Calculated properties

monoclinic Ba3NI3 [C2/m, #12] by r²SCAN+rVV10 -> E above hull 0.0 meV atom⁻¹, energy of cohesion 3.97 eV/atom, mass per unit volume 4.76 g/cm3, formation energy with SOC -1.696 eV/atom
rhombohedral Ba3Ga2(HPO3)6 [R-3, #148] by DFT-r2SCAN -> E above hull 0.0 meV atom⁻¹, energy of cohesion 4.97 eV/atom, mass per unit volume 3.77 g/cm3
CaFeSi2O6 [C2/c] by r²SCAN+U -> E above hull 0.0 meV atom⁻¹, mass per unit volume 3.64 g/cm3; vs measured: density = 3.55 g/cm³ (hedenbergite (monoclinic pyroxene))
monoclinic Na3UO4 [P2/c, #13] by r²SCAN+U -> E above hull 6 meV atom⁻¹, mass per unit volume 5.65 g/cm3
orthorhombic BaFe(PO4)(OH) [P212121, #19] by r²SCAN+U -> E above hull 7 meV atom⁻¹, mass per unit volume 4.56 g/cm3
monoclinic Ba3Cu2PuO9 [C2/m, #12] by DFT-r2SCAN -> E above hull 35 meV atom⁻¹, energy of cohesion 5.11 eV/atom, mass per unit volume 7.43 g/cm3, formation energy with SOC -2.303 eV/atom
tetragonal FeTiWO6 [P42nm, #102] by r²SCAN+U -> E above hull 33 meV atom⁻¹, mass per unit volume 6.46 g/cm3
monoclinic Ag2ZnF6 [P21/c, #14] by DFT-r2SCAN -> E above hull 70 meV atom⁻¹, energy of cohesion 3.07 eV/atom, mass per unit volume 5.01 g/cm3
monoclinic C20H11NO2 [C2/c, #15] by r²SCAN+rVV10 -> E above hull 202 meV atom⁻¹, energy of cohesion 5.67 eV/atom, mass per unit volume 1.57 g/cm3
orthorhombic LaCm3O4Cl4 [Amm2, #38] by DFT-r2SCAN -> E above hull 4 meV atom⁻¹, energy of cohesion 5.98 eV/atom, mass per unit volume 8.13 g/cm3, total magnetic moment 0.00 μB per formula unit, formation energy with SOC -3.304 eV/atom
Cu[B(OH)4]Cl [P4/n] by r²SCAN+U -> E above hull 1 meV atom⁻¹, mass per unit volume 2.78 g/cm3; vs measured: density = 2.81 g/cm³ (bandylite, specific gravity)
triclinic C6H14N2O10 [P-1, #2] by r²SCAN+rVV10 -> E above hull 348 meV atom⁻¹, energy of cohesion 4.24 eV/atom, mass per unit volume 1.77 g/cm3
Ac3TaO7 [Cmcm] by DFT-r2SCAN -> E above hull 0.0 meV atom⁻¹, energy of cohesion 7.09 eV/atom, mass per unit volume 9.05 g/cm3, formation energy with SOC -3.594 eV/atom
orthorhombic In4IBr3 [Cmmm, #65] by r²SCAN+rVV10 -> E above hull 77 meV atom⁻¹, energy of cohesion 2.67 eV/atom, mass per unit volume 4.69 g/cm3, formation energy with SOC -0.598 eV/atom
Rb2AgRhCl6 [Fm-3m] by r²SCAN+rVV10 -> E above hull 0.0 meV atom⁻¹, energy of cohesion 3.33 eV/atom, mass per unit volume 3.99 g/cm3
Li4PdGeO6 [C2] by DFT-r2SCAN -> E above hull 0.0 meV atom⁻¹, energy of cohesion 4.41 eV/atom, mass per unit volume 4.81 g/cm3